We ran HSE06 on Ga2Si2O7 (Fd-3m) and found that its cell volume (88 atoms) is 751.1 Å³. We ran HSEsol on Ag$_{2}$I$_{4}$MoO$_{14}$ (C2/c, no. 15) and found that its volume of the conventional unit cell is 1194 Å³ and its number of atoms in the cell is 84. When Ni$_{7}$Zr (P$\bar{6}$m2, no. 187) is calculated with EAM (force field), the unit-cell volume (8 atoms) is 94.66 Å³. We ran r2SCAN on ordered MgSn$_{0.5}$Si$_{0.5}$O$_{3}$ (C2/m, no. 12) and found that its unit cell volume (20 atoms) is 189.6 Å³.